Calculated properties

At the r²SCAN level, magnesium nitride (Pn-3m) shows a bulk modulus B of 113 GPa.
At the r²SCAN level, ZnCoGe (P4/nmm) shows a bulk modulus B of 133 GPa.
According to r²SCAN, Fe4Co8AlSi3 (R-3m) has a bulk modulus B of 226 GPa.
At the r²SCAN level, Pt2IrRh2 (Immm) shows a bulk modulus B of 297 GPa.
At the r²SCAN level, RhRuV2 (Amm2) shows a bulk modulus B of 245 GPa.
At the r²SCAN level, PdWNb2 (Cmmm) shows a bulk modulus B of 221 GPa.
At the PBE0 level, cubic boron arsenide shows a bulk modulus B of 146 GPa. Experimentally, BAs (F-43m) has a bulk modulus of 148 GPa (cubic).
According to r²SCAN, NaFeB2O6 (C2/c) has a bulk modulus B of 170 GPa.
At the r²SCAN+rVV10 level, Ga3Na2Sb3 (Pnma) shows a bulk modulus B of 37 GPa.
At the r²SCAN level, Ag3Y3Ge2Si (P-62m) shows a bulk modulus B of 92 GPa.
According to r²SCAN, Hf2LiH6 (I4/mmm) has a bulk modulus B of 85 GPa.
According to r²SCAN, SnZnF4 (P1) has a bulk modulus B of 25 GPa.